First-principles data

PET-OMat-S (machine-learned potential) run on Ag2ZnGe (F-43m) finished: lowest optical-branch frequency at the BZ center (negative for an imaginary mode) = 58.81 cm^-1
PET-MAD-S 1.6 (machine-learned potential) run on ordered Sc0.5In0.5N (P-4m2) finished: lowest optical-branch frequency at the BZ center (negative for an imaginary mode) = 166.6 cm^-1
DFT-PBEsol run on rock salt LaS, -2.4% (001) biaxial strain finished: lowest optical-branch frequency at the BZ center (negative for an imaginary mode) = 260.6 cm^-1, average distance an electron travels between collisions at room temperature = 8.935 nm
DFT-PBEsol run on LiBSiO4 (I-4), at 15 GPa finished: lowest optical-branch frequency at the BZ center (negative for an imaginary mode) = 283.2 cm^-1, mean κ_lat (T = 300 K) = 36.71 W/m-K, κph(300 K) perpendicular to the c axis = 36.12 W/m-K, c-axis κ_lat at room temperature = 37.87 W/m-K, mean phonon thermal conductivity κph at room temperature, excluding phonon-isotope scattering = 37.34 W/m-K
DFT (LDA) run on zinc blende GaAs, +2.4% strain applied along the [110] axis finished: lowest optical-branch frequency at the BZ center (negative for an imaginary mode) = 263.7 cm^-1
DFT-PBEsol run on LiRhO2 (R-3m), same cell size and shape as LiCoO2 finished: lowest optical-branch frequency at the BZ center (negative for an imaginary mode) = 341.6 cm^-1, relative permittivity εr (electronic contribution, averaged over directions) = 7.335, zero-frequency electronic refractive index (directional average) = 2.708
DFT-PBEsol run on RbS2 (I4/mmm) finished: lowest optical-branch frequency at the BZ center (negative for an imaginary mode) = 111.1 cm^-1
PET-MAD-S 1.6+D3(BJ) (machine-learned potential) run on ZnInAlS4 (I-4) finished: lowest optical-branch frequency at the BZ center (negative for an imaginary mode) = 95.09 cm^-1
EAM (force field) run on PtAlCu2 (I-4m2) finished: lowest optical-branch frequency at the BZ center (negative for an imaginary mode) = 128.6 cm^-1
DFT-r2SCAN run on NiRhAl2 (P4/mmm) finished: lowest optical-branch frequency at the BZ center (negative for an imaginary mode) = 129.3 cm^-1
DFT-r2SCAN run on SrGe4 (I4/mmm) finished: lowest optical-branch frequency at the BZ center (negative for an imaginary mode) = 73.17 cm^-1
DFT-PBEsol run on BeWO4 (F-43m) finished: lowest optical-branch frequency at the BZ center (negative for an imaginary mode) = 30.48 cm^-1